DFT results

When NaMn3O4 in I-4 is calculated with r²SCAN+U, the volume of the unit cell (16 atoms) is 199.5 Å³.
We ran DFT (r2SCAN) on ThZr2O6 in C2/c and found that its volume of the unit cell (36 atoms) is 457.2 Å³ and its volume per atom is 12.70 Å³.